Calculated properties

## orthorhombic AlAs₂Ga₄Sb₃ [Imm2]
optB88-vdW results
unit cell volume (20 atoms): 555.8 Å³
volume per atom: 27.79 Å³

## tetragonal BaLa₃SbTe₃ [P4/mmm]
r2SCAN+rVV10 results
unit cell volume: 287.7 Å³
number of atoms in the cell: 8

## tetragonal Al₈Ti [I4/mmm]
EAM (force field) results
unit cell volume: 296.5 Å³
number of formula units Z: 2

## LaLuO3 [P63/mmc]
PBEsol results
unit cell volume: 158.3 Å³
number of formula units Z: 2

## body-centered cubic Mg
LDA results
unit cell volume: 42.96 Å³
number of atoms in the cell: 2

## trigonal Ca₄O₉V₂ [P3̄c1]
r²SCAN results
unit cell volume: 373.5 Å³
number of atoms in the cell: 30

## LaTiNO2 [I212121]
r2SCAN+rVV10 results
unit cell volume: 244.5 Å³
number of atoms in the cell: 20
volume per atom: 12.22 Å³

## BiSc4Te3 [Cmmm]
r2SCAN+rVV10 results
unit cell volume (16 atoms): 408.8 Å³
volume per atom: 25.55 Å³

## tetragonal Sb₂Zn [I4₁22]
TM results
unit cell volume (12 atoms): 315.5 Å³

## trigonal AuGaOS [P3m1]
PBEsol results
unit cell volume: 65.32 Å³
number of formula units Z: 1
volume per atom: 16.33 Å³

## orthorhombic O₃Sn₂ [Pca2₁]
r2SCAN+rVV10 results
unit cell volume (20 atoms): 295.2 Å³

## BaV2As2O11 [R-3m]
MS0 results
unit cell volume (hexagonal axes): 691.6 Å³
number of formula units Z: 3
volume per atom: 14.41 Å³

## LaPtNi3Pd [Imma]
PBEsol results
unit cell volume (24 atoms): 370.5 Å³

## monoclinic Hg₂O₁₂S₃Zn₂ [C2]
r2SCAN+rVV10 results
unit cell volume (Z = 2): 492.5 Å³

## tetragonal In₅P₄Sb [I4̄m2]
PET-OMat-S (machine-learned potential) results
unit cell volume: 565.9 Å³
number of formula units Z: 2
volume per atom: 28.30 Å³

## VHfWC3 [P-3m1]
r²SCAN results
unit cell volume (12 atoms): 126.3 Å³

## rhombohedral As₃C₂Zr₅ [R3̄m]
MACE-MPA-0 (machine-learned potential) results
unit cell volume (hexagonal axes, Z = 3): 514.8 Å³

## tetragonal Cl₅NiRb₂ [I4mm]
PET-OMat-S (machine-learned potential) results
unit cell volume (16 atoms): 495.1 Å³

## Fe2OF4 [I-42m]
r2SCAN+U results
unit cell volume (Z = 2): 249.8 Å³

## monoclinic CsNpPdTe₃ [P2₁/m]
r2SCAN+rVV10 results
unit cell volume (12 atoms): 435.7 Å³

## orthorhombic C₆CuF₅ [Cmcm]
r2SCAN+D3(BJ) results
unit cell volume (48 atoms): 560.4 Å³

## hexagonal Mn₃Pt [P6₃/mmc]
HSE06 results
remark: doubtful: a missing or small moment may come from starting with too little spin, or none
unit cell volume: 91.47 Å³
number of atoms in the cell: 8

## monoclinic MoSi₄W [C2/m]
MACE-MPA-0 (machine-learned potential) results
unit cell volume (12 atoms): 162.4 Å³

## TlBiO3 [R-3]
r²SCAN results
unit cell volume (hexagonal axes): 579.0 Å³
number of formula units Z: 6